Q: What does the Bethe-Salpeter equation (on r2SCAN's bands) give for Cs4Sn2Br3Cl9 (P4mm) (gap: G0W0)?
A: The lowest singlet exciton binding energy from the Bethe–Salpeter equation is 1.292 eV, the splitting between the lowest singlet and the lowest bright exciton is 378 meV, the total oscillator strength of the lowest bright exciton is 0.09 per nm³, the oscillator strength f of the lowest-energy bright exciton, maximized over light polarization is 0.1 per nm³ and the exciton singlet–triplet splitting is 219.7 meV.

Q: What does the Bethe-Salpeter equation (on r2SCAN's bands) give for Cd2Si(P2O7)2 (C2/c) (gap: HSE06)?
A: The lowest singlet exciton binding energy from the Bethe–Salpeter equation is 0.997 eV, the energy difference ΔE between the first non-dark singlet state and the lowest singlet state is 52 meV and the exciton singlet–triplet splitting is 313.5 meV.

Q: What does the Bethe-Salpeter equation (on r2SCAN's bands) give for Ti2GeO6 (I41/amd) (gap: G0W0)?
A: The lowest singlet exciton binding energy from the Bethe–Salpeter equation is 0.401 eV, the splitting between the lowest singlet and the lowest bright exciton is 47 meV, the energy difference ΔE between the first non-dark singlet state and the lowest singlet state is 47 meV, the total oscillator strength of the lowest bright exciton is 0.96 per nm³, the oscillator strength f of the lowest-energy bright exciton, maximized over light polarization is 1.4 per nm³ and the exciton singlet–triplet splitting is 13.2 meV.

Task: estimate the the Bethe-Salpeter equation (on r2SCAN's bands) result for cubic double perovskite Sr<sub>2</sub>AlTaO<sub>6</sub>.
Answer: lowest singlet exciton binding energy from the Bethe–Salpeter equation 0.903 eV, splitting between the lowest singlet and the lowest bright exciton 760 meV, energy difference ΔE between the first non-dark singlet state and the lowest singlet state 760 meV, total oscillator strength of the lowest bright exciton 4.33 per nm³, oscillator strength f of the lowest-energy bright exciton, maximized over light polarization 4.3 per nm³ and exciton singlet–triplet splitting 234.7 meV